Simulation summary

MgCo6Ga6 in No. 71 / r2SCAN / electrons per atom (filled shells, Co 3d) 7.8 / band centre from the Fermi level (filled shells, Co 3d) -2.72 eV / electrons per atom (filled shells, Ga 4s) 1.2 / band centre from the Fermi level (filled shells, Ga 4s) -6.87 eV / electrons per atom (filled shells, Ga 4p) 2.5 / band centre from the Fermi level (filled shells, Ga 4p) -4.02 eV
CuZn4Ga in I4/mcm / r2SCAN / electrons per atom (filled shells, Cu 3d) 9.8 / band centre from the Fermi level (filled shells, Cu 3d) -3.97 eV / electrons per atom (filled shells, Zn 3d) 10 / band centre from the Fermi level (filled shells, Zn 3d) -7.69 eV / electrons per atom (filled shells, Ga 4s) 1.5 / band centre from the Fermi level (filled shells, Ga 4s) -7.14 eV
Rb2CeTe3O12 in No. 166 / r2SCAN / electrons per atom (filled shells, Te 5s) 0.7 / band centre from the valence band top (filled shells, Te 5s) -9.61 eV / electrons per atom (filled shells, Te 5p) 1.2 / band centre from the valence band top (filled shells, Te 5p) -5.54 eV / electrons per atom (filled shells, O 2p) 5.0 / band centre from the valence band top (filled shells, O 2p) -2.18 eV
Cs3SiF7 in P4/mbm / r2SCAN / electrons per atom (filled shells, Cs 5p) 5.9 / band centre from the valence band top (filled shells, Cs 5p) -5.49 eV / electrons per atom (filled shells, Si 3p) 0.6 / band centre from the valence band top (filled shells, Si 3p) -5.24 eV / electrons per atom (filled shells, F 2p) 5.7 / band centre from the valence band top (filled shells, F 2p) -2.78 eV